Compound & Space group & Case & Method & Result \\
\hline
Hf2V3Ni & R-3m, no. 166 & - & PBEsol+DMFT & largest persistent d-electron local moment in the paramagnet 0.277 μB; largest equal-time local magnetic moment of any d shell 1.928 μB; quasiparticle mass renormalization 1.267 \\
Sr2CrN3 & P-1, no. 2 & 300 K & r2SCAN meta-GGA & 100 × F_cubic/F_harmonic at classical thermal displacements 14; percent of heat-carrying phonon scattering due to four-phonon processes 7; percentage contribution of tunneling to thermal conductivity 5 \\
Be3Zn2Te5 & R3m & - & MACE-MPA-0+D3(BJ) (machine-learned potential) & cell volume per atom 24.7 Å^3/atom \\
CaV2(PO4)2 & C2/c & - & r²SCAN+U & distance to the convex hull 36 meV/atom; calculated density 3.45 g/cm³ \\
ordered Zr0.75Ti0.25SnO3 & Pm, no. 6 & - & HSE06 hybrid DFT & calculated band gap 3.48 eV \\
CsRbBeBr4 & P21/m, no. 11 & - & r²SCAN+rVV10 & cell volume per atom 33.0 Å^3/atom \\
A15 V3Au & Pm-3n & - & r2SCAN meta-GGA & rms atomic displacement of vanadium per Cartesian direction at 298 K 0.075 Å; rms atomic displacement of gold per Cartesian direction at 298 K 0.068 Å \\
Ca3MgCu3 & Cmcm & - & r2SCAN meta-GGA & ε_2^inter(0.5 eV) 89; ε_2^inter(0.75 eV) 48; ε_2^inter(1 eV) 32; ε_2^inter(1.25 eV) 19; ε_2^inter(1.5 eV) 13; ε_2^inter(2 eV) 7.5 \\